{"compound": "NiPtSi4", "space_group": "P4/mmm, tetragonal", "method": "DFT (PBEsol)", "unit-cell volume [Å³]": 87.16, "number of formula units Z": 1}
{"compound": "α′-Ag3In", "method": "MACE-MPA-0 (machine-learned potential)", "cell volume V (4 atoms) [Å³]": 75.97, "volume per atom [Å³]": 18.99}
{"compound": "GeSiC2", "space_group": "P3m1", "method": "DFT (PBEsol)", "unit cell volume [Å³]": 44.41, "number of atoms in the cell": 4}
{"compound": "LiSrCuF6", "space_group": "P312, trigonal", "method": "r2SCAN+D4", "unit cell volume (9 atoms) [Å³]": 117.0}
{"compound": "Li2CaGe", "space_group": "Fm-3m, cubic", "method": "DFT (PBEsol)", "unit-cell volume (Z = 4) [Å³]": 280.2}
{"compound": "CoAsS", "space_group": "Pmn21", "method": "DFT (PBEsol)", "cell volume (Z = 2) [Å³]": 85.63}
{"compound": "Ag8Cu8Hg8MnGe7S32", "space_group": "I-4, tetragonal", "method": "DFT (r2SCAN)", "unit cell volume (Z = 2) [Å³]": 2742}
{"compound": "Rb2Ni2PtSe4", "space_group": "Fmmm, orthorhombic", "method": "r2SCAN+rVV10", "conventional cell volume [Å³]": 886.7, "number of atoms in the cell": 36, "volume per atom [Å³]": 24.63}